DFT results

Compound & Symmetry & Theory & Result \\
\hline
Ag2Se & P-3m1 & r²SCAN+rVV10 & conventional cell volume 60.46 Å³; number of atoms in the cell 3; volume per atom 20.15 Å³ \\
AuIn2AsTe2 & I-4m2 & PBEsol+D3 & conventional cell volume 371.4 Å³; number of formula units Z 2 \\
Pd$_3$CoGe$_4$ & Pm & DFT-r2SCAN & unit cell volume (8 atoms) 122.8 Å³ \\
CuBiS2 & R-3m & DFT-r2SCAN & volume of the unit cell (hexagonal axes, Z = 3) 238.1 Å³ \\